[r²SCAN] CuYBaSi3 in Fmmm: Ba-5d N(EF) per eV per Ba atom = 0.72, Y-4d N(EF) per eV per Y atom = 0.94, Cu-3d N(EF) per eV per Cu atom = 0.081, Si-3p N(EF) per eV per Si atom = 0.21
[r²SCAN] Au5Ag4 in I4/mmm: Ag-4d N(EF) per eV per Ag atom = 0.041, Au-5d N(EF) per eV per Au atom = 0.067
[r²SCAN] PtSc2Si in P21/m: Sc-3d N(EF) per eV per Sc atom = 0.19, Pt-5d N(EF) per eV per Pt atom = 0.058, Si-3p N(EF) per eV per Si atom = 0.18
[r²SCAN] Al2Pd3La in P6/mmm: La-5d N(EF) per eV per La atom = 0.92, La-4f N(EF) per eV per La atom = 0.077, Pd-4d N(EF) per eV per Pd atom = 0.21, Al-3p N(EF) per eV per Al atom = 0.33
[r²SCAN+rVV10] Ag3BaSb2 in P-3m1: Ba-5d N(EF) per eV per Ba atom = 0.43, Ag-4d N(EF) per eV per Ag atom = 0.14, Sb-5s N(EF) per eV per Sb atom = 0.016, Sb-5p N(EF) per eV per Sb atom = 1.02
[r²SCAN] IrRh6Cr2 in C2/m: Cr-3d N(EF) per eV per Cr atom = 0.82, Rh-4d N(EF) per eV per Rh atom = 0.87, Ir-5d N(EF) per eV per Ir atom = 0.78
[r²SCAN] Al2InLa3 in P-3m1: La-5d N(EF) per eV per La atom = 0.36, La-4f N(EF) per eV per La atom = 0.048, In-5s N(EF) per eV per In atom = 0.033, In-5p N(EF) per eV per In atom = 0.13, Al-3p N(EF) per eV per Al atom = 0.15
[r²SCAN] Fe3Ni4Pt4 in Immm: Fe-3d N(EF) per eV per Fe atom = 0.59, Ni-3d N(EF) per eV per Ni atom = 1.01, Pt-5d N(EF) per eV per Pt atom = 0.31
[r²SCAN] La2Mg4PdAu in Amm2: La-5d N(EF) per eV per La atom = 1.07, La-4f N(EF) per eV per La atom = 0.096, Pd-4d N(EF) per eV per Pd atom = 0.088, Au-5d N(EF) per eV per Au atom = 0.040
[r²SCAN] Zn2PtCr in Fm-3m: Cr-3d N(EF) per eV per Cr atom = 0.30, Pt-5d N(EF) per eV per Pt atom = 0.12, Zn-3d N(EF) per eV per Zn atom = 0.007
[r²SCAN] PtCeSi in I41md: Ce-5d N(EF) per eV per Ce atom = 0.61, Ce-4f N(EF) per eV per Ce atom = 1.52, Pt-5d N(EF) per eV per Pt atom = 0.24, Si-3p N(EF) per eV per Si atom = 0.50
[r²SCAN] MgCu2Si in Cmcm: Cu-3d N(EF) per eV per Cu atom = 0.12, Si-3p N(EF) per eV per Si atom = 0.45
[r²SCAN] Al4Ni15Ge in P4/mmm: Ni-3d N(EF) per eV per Ni atom = 0.64, Al-3p N(EF) per eV per Al atom = 0.13, Ge-4s N(EF) per eV per Ge atom = 0.030, Ge-4p N(EF) per eV per Ge atom = 0.16
[r²SCAN] V3Te in Pm-3n: V-3d N(EF) per eV per V atom = 0.76, Te-5s N(EF) per eV per Te atom = 0.004, Te-5p N(EF) per eV per Te atom = 0.048
[r²SCAN] Ga2CoSc in Pnma: Sc-3d N(EF) per eV per Sc atom = 0.77, Co-3d N(EF) per eV per Co atom = 0.88, Ga-4s N(EF) per eV per Ga atom = 0.030, Ga-4p N(EF) per eV per Ga atom = 0.28
[r²SCAN] Zn3Pt2Rh in P4/mmm: Rh-4d N(EF) per eV per Rh atom = 0.26, Pt-5d N(EF) per eV per Pt atom = 0.18, Zn-3d N(EF) per eV per Zn atom = 0.008
[r²SCAN] AuAgSr4N in Cmcm: Sr-4d N(EF) per eV per Sr atom = 0.43, Ag-4d N(EF) per eV per Ag atom = 0.014, Au-5d N(EF) per eV per Au atom = 0.023, N-2p N(EF) per eV per N atom = 0.17
[r²SCAN] Zn6AuZr2 in P-3m1: Zr-4d N(EF) per eV per Zr atom = 1.35, Au-5d N(EF) per eV per Au atom = 0.16, Zn-3d N(EF) per eV per Zn atom = 0.013
[r²SCAN] Ni7P3 in R-3: Ni-3d N(EF) per eV per Ni atom = 0.42, P-3p N(EF) per eV per P atom = 0.27
[r²SCAN+rVV10] Cu2Ba2SbAs in P-6m2: Ba-5d N(EF) per eV per Ba atom = 0.18, Cu-3d N(EF) per eV per Cu atom = 0.029, Sb-5s N(EF) per eV per Sb atom = 0.001, Sb-5p N(EF) per eV per Sb atom = 0.15, As-4s N(EF) per eV per As atom = 0.00, As-4p N(EF) per eV per As atom = 0.027
[r²SCAN] ScFeNiP2 in I-4m2: Sc-3d N(EF) per eV per Sc atom = 0.44, Fe-3d N(EF) per eV per Fe atom = 0.65, Ni-3d N(EF) per eV per Ni atom = 0.26, P-3p N(EF) per eV per P atom = 0.13
[r²SCAN] Pd3NiTiZr2As4 in Pm: Zr-4d N(EF) per eV per Zr atom = 0.16, Ti-3d N(EF) per eV per Ti atom = 0.26, Ni-3d N(EF) per eV per Ni atom = 0.12, Pd-4d N(EF) per eV per Pd atom = 0.065, As-4s N(EF) per eV per As atom = 0.003, As-4p N(EF) per eV per As atom = 0.064
[r²SCAN] Al2Zn3Ag8 in C2/m: Ag-4d N(EF) per eV per Ag atom = 0.040, Zn-3d N(EF) per eV per Zn atom = 0.006, Al-3p N(EF) per eV per Al atom = 0.52
[r²SCAN] Ta4RuRh5 in P-1: Ta-5d N(EF) per eV per Ta atom = 0.91, Ru-4d N(EF) per eV per Ru atom = 0.42, Rh-4d N(EF) per eV per Rh atom = 0.49